rock-salt BaSe (Fm-3m) | PW91 | cell volume 293.0 Å³ | number of atoms in the cell 8
RbCd4Bi3 (P4/mmm) | DFT-r2SCAN | conventional cell volume (Z = 1) 266.6 Å³
Cd2Al4Se7S (R3m) | DFT (LDA) | unit cell volume (hexagonal axes) 910.2 Å³ | number of formula units Z 3 | volume per atom 21.67 Å³
FePt2Ni (P4/mmm) | DFT-r2SCAN | unit cell volume (Z = 1) 54.09 Å³
Cs2RbIn9 (I-4m2) | DFT-PBEsol | cell volume V 829.6 Å³ | number of atoms in the cell 24
SnHg2ZnTe4 (P-4m2) | DFT-HSE06 | volume of the conventional unit cell 288.7 Å³ | number of formula units Z 1 | volume per atom 36.08 Å³
W3O8 (Pbam) | r²SCAN+U | conventional cell volume 559.2 Å³ | number of atoms in the cell 44
LaPdCd (P-62m) | PET-OMat-S (machine-learned potential) | volume of the unit cell 219.5 Å³ | number of atoms in the cell 9